DFT results

When K2MgPbTe4 (I-42m, No. 121) is calculated with GGA-PBEsol, the unit-cell volume is 529.9 Å³ and the number of atoms in the cell is 16. When nickel orthotitanate (P4322, No. 95) is calculated with r²SCAN, the unit-cell volume (28 atoms) is 291.5 Å³. When PdPtSn2S6 (Cm, No. 8) is calculated with rev-vdW-DF2, the unit-cell volume (20 atoms) is 468.6 Å³ and the volume per atom is 23.43 Å³. When NiAuIn (F-43m, No. 216) is calculated with TM, the unit-cell volume is 213.1 Å³ and the number of formula units Z is 4.